Formula, Method, Remark, Work of separation [J/m²]
Ir(110) on a SrNb₂O₆(010) substrate, r²SCAN+rVV10, this method failed a lab check: work of separation, 1.71